First-principles data

Fe7Co8Sn in Pm-3m, double counting: fixed, bands: pbesol, kelvin: 600 | PBEsol+DMFT at 600 K with a fixed double counting | spectral weight on magnetic ions normalised to the total at the poorer edge of the DMFT energy gap, assigned 0 if there is no gap or a broad band sets it 0.00 %
YPtSb in Pnma | r2SCAN | formation energy -1.2 eV/atom
vertical SnSe2/ZrNI heterostructure of monolayers | r²SCAN+rVV10 with HSE06 band edges (remark: this method failed a lab check: barrier for holes) | valence band offset of ZrNI with respect to SnSe2 1.124 eV
BaIn2Ga2 in I4/mmm, at 2 GPa | HSE06 | frequency of the lowest Γ-point optical mode (negative values denote imaginary frequencies) 27.81 1/cm
La2CoIr3Si4 in P-4m2 | r2SCAN | ρλ product along the least favorable axis 53.7 ×10⁻¹⁶ Ω m²
MnNiGe4 in P4/mmm | LDA | N(E) within ~0.2 eV of E_F 0.702 states/eV per atom | spin polarization ratio near the Fermi energy -10.26 % | highest spin moment of any atom 2.498 Bohr magnetons
RbC4N5 in P2_1/c, hole trapped by its own lattice distortion | r2SCAN | trapping energy 0.57 eV | energy level above the valence band maximum 1.53 eV | lattice distortion energy 0.96 eV | hopping energy barrier E_hop 0.22 eV
Ac2ScVO6 in P2_1/c | r²SCAN+U | V spin moment magnitude (with SOC) 1.50 Bohr magnetons
CaSc2Te4 in P2/m | r²SCAN shifted to the HSE06 gap + SOC | long-wavelength index of refraction 2.97 | ε_∞ 8.83 | index of refraction at 589 nm 3.73 | static electronic birefringence 0.308 | birefringence at 589 nm 0.704 | threshold energy for direct absorption of 1 per micrometer 1.51 eV
AuCu3-type YSn3 in Pm-3m, (221) surface | r2SCAN | surface energy per unit area 0.5 J m-2
In4C4PH12F13 in R3m | HSE06 | calculated VBM–CBM gap 1.1 eV
LiHfON in I41md | r2SCAN | volumetric mass density 8.15 g/cm^3 | energy relative to competing phases 23 meV atom⁻¹ | atomisation energy per atom 6.26 eV/atom
Nb2Si2O8(SO4) in Cc | HSE06 | calculated VBM–CBM gap 4.8 eV
FeTi2O5 in C2/c | r²SCAN+U | electric field gradient V_zz at Fe 16.7 ×10²¹ V/m² | asymmetry parameter η of the Fe EFG tensor 0.36 | electric field gradient V_zz at Ti -1.57 ×10²¹ V/m² | asymmetry parameter η of the Ti EFG tensor 0.81 | unsigned quadrupole coupling constant (QCC) of Ti 9.37 MHz | highest Ti NQR frequency 1.87 MHz
BaGaF5 in C2/c | r2SCAN (remark: has imaginary modes) | largest imaginary phonon frequency -30 1/cm | highest phonon frequency ω_max 644 1/cm | highest long-wavelength LO phonon frequency ω_LO 644 1/cm
TiPd12Bi3 in P4/mmm | r2SCAN | bare Drude plasma energy 3.16 eV | minimum Drude plasma frequency over polarization directions 2.57 eV | −ε_1/ε_2 at 633 nm 0.01 | α_s (opaque sample) 38 % | daylight transmittance of a 10 nm film 14 % | width of the hyperbolic region 0.00 eV